DFT results

With MACE-MPA-0 (machine-learned potential), we obtain for triclinic Hf2Nb5VS12 (space group P1) a compression modulus of 47 GPa.

With r²SCAN+rVV10 shifted to the HSE06 gap, we obtain for cubic Ca4P2Se (space group Fd-3m) a direct optical absorption coefficient α at λ = 589 nm of 0.039 per μm and an ideal solar conversion efficiency of a 0.5 micron thick PV cell without phonon-assisted absorption of 5.4 %.

With r²SCAN+rVV10 shifted to the HSE06 gap, we obtain for orthorhombic ScTeBr (space group Pmmn) a calculated absorption onset relative to the band gap of 0.54 eV, a direct absorption edge (α = 10 μm⁻¹) of 2.60 eV, a direct optical absorption coefficient α at λ = 589 nm of 6.9 per μm and an ideal solar conversion efficiency of a 0.5 micron thick PV cell without phonon-assisted absorption of 17.9 %.

With HSE06 + SOC, we obtain for negative charge carriers (e⁻) in monoclinic AgGaTeS (space group Cc) a S (300 K, doping 1e+18 cm⁻³) of -252 uV/K, a S (300 K, doping 1e+19 cm⁻³) of -92 uV/K and a S (300 K, doping 1e+20 cm⁻³) of -25 uV/K.

With DFT (r2SCAN), we obtain for monoclinic Na2(O2)Cl (space group C2/m) an E_hull of 7 meV per atom, an atomization energy per atom of 3.17 eV/atom and a theoretical density of 2.22 g/cm³.

Calculations on cubic BaSrMgTeO6 (space group F-43m) with DFT (r2SCAN) (remark: signs depend on the cell's orientation) yield an ionic contribution to the clamped EO tensor element r41 of -1.07 pm/V.

Calculations on orthorhombic Y2AgSn3 (space group Fmmm) with DFT (r2SCAN) yield a real part of the dielectric function at 633 nm of -6.5 and an imaginary part of the dielectric function at 633 nm of 24.

Calculations on orthorhombic dimanganese boride (space group Cmcm) with DFT (r2SCAN) yield a theoretical density of 6.63 g/cm³, a formation energy with respect to competing phases of 37 meV per atom, an atomization energy per atom of 4.49 eV/atom and a density of states at the Fermi level of 0.49 per eV per atom. When Mn2B (tetragonal, I4/mcm) is measured, the density is 7.2 g/cm³ (298 K).

With BEEF-vdW, we obtain for cubic SrCaFeGeO6 (space group F-43m) (constrained to the SrCaFeSnO6 lattice) a magnetic moment per atom of 0.4 μ_B/atom.

With r²SCAN+rVV10, we obtain for monoclinic C10H20Cl2N4Pd (space group P21/c) a closest H–C contact distance of 1.08 Å, a closest N–C contact distance of 1.30 Å, a closest N–Pd contact distance of 2.03 Å and a closest Pd–Cl contact distance of 2.32 Å.

Calculations on B on Si's site next to F on O's site in Si2N2O (space group Cmc21) with hybrid DFT (HSE06) (remark: shallow levels aren't counted) yield a highest charge state in which the defect is stable of 0 e.

Calculations on cubic K6O(SO4)2 (space group Fm-3m) with hybrid DFT (HSE06) yield a cell volume per atom of 19 A^3/atom.

Calculations on the monoclinic C14H8AgN5(13-1) surface (space group C2/c) (outermost layer NH, subsurface H, H, NH and 2 H) with r²SCAN+rVV10 yield a directionally averaged tensile surface stress of 0.2 N/m.

With r²SCAN+rVV10, we obtain for orthorhombic BeSiS3 (space group C2221) a calculated band gap of 3.0 eV.

With DFT (r2SCAN), we obtain for rhombohedral Fe2Pd3 (space group R-3m) a shear modulus G of 62 GPa and a Young modulus of 166 GPa.

Calculations on tetragonal Y5Se4S (space group I4/mmm) with PET-OMAD-S (machine-learned potential) yield a lowest zone-center optical phonon frequency (negative if imaginary) of 30.45 cm-1.

Calculations on NaTl2Cu2F7 (space group I4/mmm) with hybrid DFT (HSE06) yield a largest absolute integrated magnetization in any Cu atomic sphere of 0.83 Bohr magnetons.

With DFT (r2SCAN), we obtain for Gd7Ni2Te2 (space group Imm2) a Λ_50 at 300 K (phonon BTE, r2SCAN) of 20.9 nm, a 4ph scattering rate Γ_4ph normalised by the total rate for heat-carrying modes at 300 K (BTE with r2SCAN force constants) of 4.7 % and an increase in κ_L from natural abundance to isotopically pure at 300 K in r2SCAN of 0.96 %.

With r²SCAN+rVV10, we obtain for BaLaCuTeSe2 (space group Cmcm) (remark: elastically unstable) a theoretical density of 5.70 g/cm³.

With DFT (LDA), we obtain for hcp Co (space group P63/mmc) (+2% uniaxial strain along [1-100]) a lowest zone-center optical phonon frequency (negative if imaginary) of 165.2 cm-1.

With r²SCAN+rVV10, we obtain for monoclinic RbYCuSe3 (space group P21/m) a rubidium electric field gradient (V_zz) of -2.67 ×10²¹ V/m², a Rb quadrupolar asymmetry parameter η_Q of 0.29, a Rb NQCC (absolute value) of 8.62 MHz, a Rb NQR frequency ν_NQR (highest line) of 4.37 MHz, an yttrium electric field gradient (V_zz) of 2.42 ×10²¹ V/m² and an Y quadrupolar asymmetry parameter η_Q of 0.01.

With DFT (r2SCAN), we obtain for monoclinic CuSO4·3H2O (space group Cc) a shear modulus G of 19.8 GPa, a Young modulus of 51.8 GPa, a negative ratio of transverse to axial strain of 0.31, a theoretical density of 2.69 g/cm³, a modulus of hydrostatic compression of 42.9 GPa and a universal anisotropy factor A_U of 1.1. Experiment gives CuSO4·3H2O (Cc) a density of 2.68 g/cm³ (bonattite).

Calculations on Ca2RhIn (space group Cm) with r²SCAN+rVV10 yield an ε_2^inter(3 eV) of 8.1 and an ε_2^inter(5 eV) of 4.4.

Calculations on rhombohedral AgIn(SO4)2 (space group R-3) with DFT (r2SCAN) yield a B/G of 1.84, a longitudinal wave velocity of 4.07 km/s, a transverse elastic wave velocity v_t of 2.29 km/s, a Debye sound velocity v_D of 2.54 km/s, a Debye temperature θ_D of 328 K and a glass limit of κ_lat of 0.90 W m⁻¹ K⁻¹.

With DFT (LDA), we obtain for orthorhombic Hf2Zr4Si3 (space group Amm2) a cell volume per atom of 19 A^3/atom.

With HSE06 + SOC, we obtain for negative charge carriers (e⁻) in monoclinic dimagnesium tricarbide (space group C2/m) a S (900 K, doping 1e+18 cm⁻³) of -656 uV/K, a S (900 K, doping 1e+19 cm⁻³) of -459 uV/K, a S (900 K, doping 1e+20 cm⁻³) of -272 uV/K and a S (900 K, doping 1e+21 cm⁻³) of -124 uV/K.

Calculations on holes in Cu2HgGeSeS3 (space group Cm) with HSE06 + SOC yield a peak relaxation-time-normalized power factor at 300 K of 14 ×10¹⁰ W/(m K² s), a peak relaxation-time-normalized power factor at 600 K of 42 ×10¹⁰ W/(m K² s) and a peak relaxation-time-normalized power factor at 900 K of 71 ×10¹⁰ W/(m K² s).

Calculations on a trigonal SiO2(01-11)/ZnTe(110) stack with r²SCAN+rVV10 yield a shortest interatomic distance across the interface of 1.84 Å.

Calculations on tetragonal Ba2RhIrGe2 (space group P-4m2) with r²SCAN+rVV10 yield a shear modulus G of 21.7 GPa, a Young modulus of 53.5 GPa, a negative ratio of transverse to axial strain of 0.23, a theoretical density of 7.01 g/cm³, a modulus of hydrostatic compression of 25.0 GPa and a universal anisotropy factor A_U of 4.7.

Calculations on Er3Ni7B2 (space group P63/mmc) with DFT (r2SCAN) yield a CIE 1976 lightness of 80, an a* (CIELAB colour) of 3, a CIELAB yellow-blue coordinate b* of 3 and a CIELAB chroma C* of 4.

With DFT (r2SCAN), we obtain for NbVSe8 (space group P422) a shear modulus G of 37 GPa and a Young modulus of 90 GPa.

With DFT (r2SCAN), we obtain for monoclinic ScZr2TaC4 (space group P2/m) an average QTAIM atomic volume of Sc of 8.9 Å³, an average QTAIM atomic volume of Zr of 11.3 Å³, an average QTAIM atomic volume of Ta of 11.4 Å³ and an average QTAIM atomic volume of C of 14.0 Å³.